glassy Ta2O5-Al2O3-Nb2O5-HfO2 (molar ratio 49.5:16.2:14.4:19.8) | r²SCAN+rVV10 (remark: a learned potential made the glass) | minimum thermal conductivity at 300 K (Cahill-Pohl model): 0.79 W/(m K) | high-temperature minimum thermal conductivity (Cahill model): 0.85 W/(m K) | P-wave velocity VP: 4.11 km s⁻¹ | transverse sound speed cT: 2.29 km s⁻¹
glassy Si0.74H0.26 (mass density 2.272 g cm⁻³) | r²SCAN+rVV10 (remark: a learned potential made the glass) | minimum thermal conductivity at 300 K (Cahill-Pohl model): 1.1 W/(m K) | high-temperature minimum thermal conductivity (Cahill model): 1.4 W/(m K) | P-wave velocity VP: 7.32 km s⁻¹ | transverse sound speed cT: 4.09 km s⁻¹
glassy Sb42Se39As19 | r²SCAN+rVV10 (remark: a learned potential made the glass; its conductivities tend to be high) | minimum thermal conductivity at 300 K (Cahill-Pohl model): 0.29 W/(m K) | high-temperature minimum thermal conductivity (Cahill model): 0.30 W/(m K) | P-wave velocity VP: 2.43 km s⁻¹ | transverse sound speed cT: 1.33 km s⁻¹
glassy TiO2-Nb2O5-Ta2O5 (molar ratio 67.5:23.2:9.3) | r²SCAN+rVV10 (remark: a learned potential made the glass) | minimum thermal conductivity at 300 K (Cahill-Pohl model): 0.99 W/(m K) | high-temperature minimum thermal conductivity (Cahill model): 1.1 W/(m K) | P-wave velocity VP: 5.21 km s⁻¹ | transverse sound speed cT: 2.85 km s⁻¹
glassy SiO2-Y2O3-HfO2 (molar ratio 44.6:20.5:34.9) | r²SCAN+rVV10 (remark: a learned potential made the glass) | minimum thermal conductivity at 300 K (Cahill-Pohl model): 0.89 W/(m K) | high-temperature minimum thermal conductivity (Cahill model): 0.99 W/(m K) | P-wave velocity VP: 4.85 km s⁻¹ | transverse sound speed cT: 2.58 km s⁻¹
glassy As37S32Ge31 | r²SCAN+rVV10 (remark: a learned potential made the glass; its conductivities tend to be high) | minimum thermal conductivity at 300 K (Cahill-Pohl model): 0.43 W/(m K) | high-temperature minimum thermal conductivity (Cahill model): 0.44 W/(m K) | P-wave velocity VP: 3.19 km s⁻¹ | transverse sound speed cT: 1.81 km s⁻¹
glassy ZrO2-SiO2-TiO2-HfO2 (31 mol% SiO2, 19 mol% TiO2 and 17 mol% HfO2, balance ZrO2) | r²SCAN+rVV10 (remark: a learned potential made the glass) | minimum thermal conductivity at 300 K (Cahill-Pohl model): 1.0 W/(m K) | high-temperature minimum thermal conductivity (Cahill model): 1.2 W/(m K) | P-wave velocity VP: 5.50 km s⁻¹ | transverse sound speed cT: 2.97 km s⁻¹
glassy HfO2-Y2O3 (molar ratio 94.2:5.8) | r²SCAN+rVV10 (remark: a learned potential made the glass) | minimum thermal conductivity at 300 K (Cahill-Pohl model): 0.92 W/(m K) | high-temperature minimum thermal conductivity (Cahill model): 1.0 W/(m K) | P-wave velocity VP: 4.82 km s⁻¹ | transverse sound speed cT: 2.50 km s⁻¹